We ran DFT (PBE) on orthorhombic B₂CoFe₃ [Fmm2] and found that its unit-cell volume is 213.2 Å³, its number of formula units Z is 4 and its volume per atom is 8.885 Å³.
When monoclinic Mo₄S₃Te₅ [Pm] is calculated with PBE+D3(BJ), the unit-cell volume is 267.0 Å³, the number of atoms in the cell is 12 and the volume per atom is 22.25 Å³.
We ran DFT (r2SCAN) on hexagonal Ca₉Si₅ [P6₃/m] and found that its unit-cell volume (Z = 2) is 761.6 Å³ and its volume per atom is 27.20 Å³.
When rhombohedral Bi₂PdPtY₂ [R3m] is calculated with DFT (PBEsol), the unit-cell volume (hexagonal axes, Z = 3) is 437.5 Å³ and the volume per atom is 24.30 Å³.
When orthorhombic B₄Fe₂Mo [Immm] is calculated with MACE-MPA-0 (machine-learned potential), the unit-cell volume (14 atoms) is 114.7 Å³ and the volume per atom is 8.192 Å³.
When monoclinic Cd₃P₂Pd₃ [Pm] is calculated with PET-OMAD-S (machine-learned potential), the unit-cell volume (8 atoms) is 138.2 Å³ and the volume per atom is 17.27 Å³.
We ran SevenNet-0 (machine-learned potential) on O₂V(R) (remark: doubtful: it relaxed to a cell whose proportions differ from the given one's by over 8%) and found that its unit-cell volume is 61.88 Å³, its number of atoms in the cell is 6 and its volume per atom is 10.31 Å³.
When trigonal SeTeZn₂ [P3m1] is calculated with DFT (r2SCAN), the unit-cell volume is 102.5 Å³ and the number of formula units Z is 1.
We ran DFT (r2SCAN) on rhombohedral AlNb₃Ru₈ [R3m] and found that its unit-cell volume (hexagonal axes, Z = 3) is 549.6 Å³.
We ran DFT (r2SCAN) on monoclinic C₃Hf₂Ta₂ [C2/m] and found that its unit-cell volume is 185.7 Å³ and its number of atoms in the cell is 14.
When tetragonal AgAlGeS₄ [I4̄] is calculated with hybrid DFT (HSE06), the unit-cell volume (14 atoms) is 312.9 Å³ and the volume per atom is 22.35 Å³.
We ran DFT (PBEsol) on tetragonal As₂ScTi₂Zr [I4mm] and found that its unit-cell volume (Z = 2) is 206.6 Å³.
We ran DFT (PBE) on rutile SnO2 [P42/mnm] and found that its unit-cell volume (6 atoms) is 78.12 Å³.
We ran DFT (r2SCAN) on Cr3Si-type Mo₃Si and found that its unit-cell volume (Z = 2) is 116.9 Å³.
When hexagonal AuCaGe [P6₃/mmc] is calculated with DFT (PBEsol), the unit-cell volume is 126.8 Å³ and the number of atoms in the cell is 6.
When FeNb2O6 [C2/m] is calculated with DFT (r2SCAN), the unit-cell volume is 222.3 Å³ and the number of formula units Z is 2.
When TaNi2 [I4/mmm] is calculated with PET-OMat-S (machine-learned potential), the unit-cell volume is 79.16 Å³ and the number of formula units Z is 2.
We ran DFT (LDA) on tetragonal B₂HfTi [P4/mmm] and found that its unit-cell volume is 49.37 Å³ and its number of atoms in the cell is 4.
We ran DFT (LDA) on rhombohedral Hg₄S₃Te [R3m] and found that its unit-cell volume (hexagonal axes) is 653.0 Å³ and its number of formula units Z is 3.
When orthorhombic AsLiO₅Ti [Pnma] is calculated with DFT (r2SCAN), the unit-cell volume (32 atoms) is 369.0 Å³.
When cubic Cu₃Ir₄O₁₂ [Im3̄] is calculated with DFT (r2SCAN), the unit-cell volume is 400.5 Å³ and the number of formula units Z is 2.
We ran DFT (PBEsol) on trigonal Ba₂Sb₂Sr [P3̄m1] and found that its unit-cell volume (5 atoms) is 205.6 Å³.
When trigonal AuCa₆Pt₂ [P3̄1m] is calculated with DFT (r2SCAN), the unit-cell volume is 292.4 Å³ and the number of formula units Z is 1.
We ran PBE+U on orthorhombic CuEuIn₄ [Cmcm] and found that its unit-cell volume is 592.3 Å³ and its number of atoms in the cell is 24.
We ran PBE+U on triclinic LiO₁₃V₈ [P1] and found that its unit-cell volume is 258.7 Å³, its number of formula units Z is 1 and its volume per atom is 11.76 Å³.
When trigonal GeMgO₆Te [P3̄1c] is calculated with DFT (r2SCAN), the unit-cell volume is 194.6 Å³, the number of atoms in the cell is 18 and the volume per atom is 10.81 Å³.
When monoclinic Cu₂GeO₅Pd [P2/m] is calculated with DFT (r2SCAN), the unit-cell volume is 191.0 Å³ and the number of formula units Z is 2.
When monoclinic Ni₃Pd [C2/m] is calculated with MEAM (force field), the unit-cell volume is 96.74 Å³, the number of formula units Z is 2 and the volume per atom is 12.09 Å³.
We ran MACE-MPA-0 (machine-learned potential) on monoclinic Ga₂Ge₃Sn₃Ti₄ [Cm] and found that its unit-cell volume is 426.1 Å³, its number of atoms in the cell is 24 and its volume per atom is 17.75 Å³.
When orthorhombic NbRu₂Ta₃ [Amm2] is calculated with DFT (PBEsol), the unit-cell volume is 193.4 Å³ and the number of formula units Z is 2.
When Fe5Co [P-1] is calculated with hybrid DFT (HSE06), the unit-cell volume is 73.09 Å³ and the number of formula units Z is 1.
We ran DFT (PBEsol) on orthorhombic N₄TaTiZr₂ [Pmm2] and found that its unit-cell volume is 86.38 Å³ and its number of atoms in the cell is 8.